Crystal; Symmetry; Case; Method; Remark; Result; experiment
Al; -; -; PBEsol; doubtful; "longitudinal speed of sound in a polycrystal 6.658 km/s; transverse speed of sound in a polycrystal 3.325 km/s; elastic Debye temperature 438.4 K"; longitudinal speed of sound 6.4 km/s (plate (bulk) velocity), transverse speed of sound 3080 m/s (mean value), Debye temperature 428 K (referred to 0 K)
cubic antiperovskite K3OBr; -; -; PBE; -; magnetic moment 0.0 μB/atom; -
TbZrF7; P21/m; -; PBE; -; volume 16 Å³/atom; -
W3Mo2Se6Cl6; P31m; transition: Néel; r²SCAN+rVV10 fit to orders, Monte Carlo; -; Néel temperature by the fit to orders 477 K; -
Li2Pt2H3; Cmmm; -; r2SCAN; -; volume 9 Å³/atom; -
Cs2Ag3Cl; P321; without spin polarization; vdW-DF3-opt2; -; volume 35 Å³/atom; -
SrAcAsTe; P4/nmm; -; HSE06; -; calculated least direct gap 0.81 eV; -
TaW2; I4/mmm; -; PET-OMAD-S (machine-learned potential); -; bulk modulus 251 GPa; -
BaPt2P4; I4/mmm; -; r2SCAN; -; "density 7.80 g/cm³; energy above competing phases 182 meV/atom; states at Fermi level 0.33 per eV per atom"; -
KNaTiO3; I4mm; -; r2SCAN; without LO-TO splitting; highest zone-center phonon 810 cm-1; -
Ba3SrNb2O9; P-3m1; -; r²SCAN+rVV10; -; formation energy -3.2 eV/atom; -
Li2O; Fm-3m; under biaxial strain of -2% in the (001) plane; PBEsol; -; "lowest optical phonon at the zone centre (negative if imaginary) 475.3 cm⁻¹; mean lattice thermal conductivity at 300 K 25.61 W/(m K); lattice thermal conductivity across the c axis at 300 K 25.15 W/(m K); lattice thermal conductivity along the c axis at 300 K 26.52 W/(m K); mean lattice thermal conductivity at 300 K with a single isotope of each element 26.62 W/(m K)"; -
Ga3Pt; Pm-3n; -; r2SCAN; -; density of states within about 0.2 eV of the Fermi level 0.373 states/eV per atom; -
HgB2S4; Ama2; -; HSE06; -; calculated least direct gap 1.54 eV; -
KMn2F7; C2/c; -; r²SCAN+U; -; calculated least direct gap 1.15 eV; -
KPb3SbTe5; C2/m; -; r²SCAN+rVV10; without LO-TO splitting; highest zone-center phonon 154 cm-1; -
Ba2PdTe; R-3m; -; r²SCAN+rVV10; -; energy above competing phases 131 meV/atom; -
WSi; P-6m2; -; r2SCAN; -; "resistivity from phonons at 300 K (in the basal plane) 19.19 μΩ cm; resistivity from phonons at 300 K (along c) 9.684 μΩ cm; electron-phonon coupling constant λ 0.224; electrons' mean free path at 300 K 13.48 nm"; -
Er2OS2; P2_1/c; -; HSE06; 4f levels left out; calculated least direct gap 3.72 eV; -
InCrO3; R-3; -; r²SCAN+U; -; density 6.36 g/cm³; -
Ca4Bi3Sb; Pm-3m; -; r²SCAN, from the optical spectrum; -; plasma energy of the free electrons 3.64 eV; -
CuZn4PS3; P3m1; -; HSE06; -; "calculated least direct gap 0.80 eV; density 4.40 g/cm³; energy above competing phases 26 meV/atom"; -
KYTe2; R-3m; -; PBE; -; volume 36 Å³/atom; -
D022 NbAl3; I4/mmm; 10 GPa; PBE; -; volume 15 Å³/atom; -